According to r2SCAN+rVV10, BiIn2Te [R-3m, No. 166] has an unsigned quadrupole coupling constant (QCC) of Bi of 69.2 MHz, a highest pure quadrupole resonance frequency of bismuth of 11.5 MHz, an EFG Vzz (Te) of -1.76 ×10²¹ V/m² and an asymmetry parameter of the electric field gradient at Te of 0.00. According to HSE06 hybrid DFT, Se on Cd's site in Cd3Te2Se [Cc] (site 4a at 0.0 0.24 0.52) (remark: further charges may be stable) has a (2+/+) double donor level above the valence band of 0.04 eV, a (2+/+) double donor level below the conduction band of 1.43 eV, a (+/0) donor level above the valence band of 0.25 eV, a donor ionization energy (+/0) of 1.22 eV, a (0/2-) transition level above the valence band of 1.38 eV and a (0/2-) transition level below the conduction band of 0.09 eV. At the r2SCAN meta-GGA level, Mg5CuAg6 [Immm] shows a computed band-gap energy of 0.00 eV. According to r2SCAN+rVV10, AlIn2As3 [I-4m2, No. 119] (for T = 300 K) has a frequency below which phonons contribute 50% of κL in 100 nm grains of 58 cm⁻¹ and a frequency below which phonons contribute 90% of κL in 100 nm grains of 140 cm⁻¹. According to HSE06 hybrid DFT, C6H4N10S2Zn [C2/c, No. 15] has a computed band-gap energy of 2.40 eV. At the DFT (PBEsol) level, Ni2Ta [P6/mmm, No. 191] (constrained to the MoNi2 lattice) shows a magnetic moment per atom of 0.00 μB per atom. According to r2SCAN+rVV10, spinel magnesium indium selenide has a bulk modulus of elasticity of 61.3 GPa. According to r2SCAN meta-GGA, Zn2AgBa2 [C2/m, No. 12] has a hyperbolic bandwidth of 0.00 eV and an average interband contribution to Im(ε) in the 800–2500 nm range of 39.